Simulation summary

* CrSiTe4 (C2/m, no. 12): HSE06 computed band gap 0.00 eV
* EuLiTeH (P4/nmm): PBEsol computed band gap 0.00 eV
* Sn2Si2CGe3 (Cmm2, no. 35): HSE12s computed band gap 0.00 eV
* ErZn3P3 (P63/mmc, no. 194): HSE06 (remark: 4f levels left out) computed band gap 0.83 eV
* Ag2MnSnSe4 (Pmn21, no. 31): HSE06 computed band gap 1.13 eV
* RbPu2Br7 (Cmmm, no. 65): HSE06 computed band gap 3.01 eV
* V4O5F7 (P21, no. 4): r2SCAN+U computed band gap 1.36 eV
* Rb2KCdH5 (I4/mcm, no. 140): r2SCAN computed band gap 3.64 eV
* RuPSe (P21/c, no. 14): HSE06 computed band gap 0.83 eV
* K2MgPb (Cmcm, no. 63): HSE06 computed band gap 0.00 eV
* NOBr (Pnma): optB86b-vdW computed band gap 1.44 eV
* Ca2Ag5Al2 (P4/mmm, no. 123): HSE06 computed band gap 0.00 eV
* Ba2AlSe3 (C2/m): HSE06 computed band gap 2.02 eV
* SrCaAl2Si2N6 (P1): HSE06 computed band gap 4.63 eV
* Na2Gd2Sb2Se9 (C2/m, no. 12): r2SCAN+rVV10 computed band gap 0.85 eV
* BaSrH3Br (C2/m, no. 12): HISS+SOC computed band gap 3.36 eV